Q: What does DFT (r2SCAN) give for La2TiVN5 (space group Cmc21)?
A: The linear pressure coefficient of E_g is -18.2 meV/GPa, the calculated band gap volume deformation potential is 2.57 eV, the calculated a_V (lowest direct gap) is 3.04 eV and the bulk modulus −V(∂P/∂V) is 141 GPa.

Task: estimate the r²SCAN + spin-orbit coupling result for p-type carriers in Ag2CdGeTe3Se (space group #8) (remark: The undoped crystal's own electrons and holes change the coefficient by 10 μV/K or more up to 10¹⁸ per cm³ at 300 K, up to 10¹⁹ at 600 K and up to 10²⁰ at 900 K, and the second set's often at heavier doping and lower temperature too. Those values, of which some even have their sign reversed, hang on the gap, and on giving electrons and holes the same relaxation time. r2SCAN usually makes a gap too narrow. HSE06 gives these bands a gap of 0.50 eV).
Answer: Seebeck coefficient α for a doping density of 1e+18/cm³ at 600 K -63 μV K⁻¹, Seebeck coefficient α for a doping density of 1e+19/cm³ at 600 K 230 μV K⁻¹, Seebeck coefficient α for a doping density of 1e+20/cm³ at 600 K 197 μV K⁻¹ and Seebeck coefficient α for a doping density of 1e+21/cm³ at 600 K 96 μV K⁻¹

Task: estimate the DFT (r2SCAN) result for Ag (silver) (space group #166).
Answer: density of electronic states at ε_F 0.27 per eV per atom

Task: estimate the r²SCAN+rVV10 result for Li2Tl2USe4 (space group #12).
Answer: VBM offset between the two spin channels 0.84 eV and E_CBM(opposite spin) − E_CBM 0.83 eV

Task: estimate the DFT (r2SCAN) result for PdNi2BiIn6 (space group #6).
Answer: E_f -0.14 eV atom⁻¹

Task: estimate the DFT (r2SCAN) result for SrRh4Sb12 (space group #204).
Answer: closest Rh–Sb contact distance 2.65 Å and closest Sr–Sb contact distance 3.53 Å

Task: estimate the DFT (r2SCAN) result for PdPt2Te4 (space group #12).
Answer: palladium electric field gradient (V_zz) -4.05 ×10²¹ V/m², absolute value of the nuclear quadrupole coupling constant of palladium 64.6 MHz and highest Pd NQR frequency 19.0 MHz

Q: What does DFT (r2SCAN) give for Nb9O8N (space group #123)?
A: The bulk modulus B_0 is 261 GPa.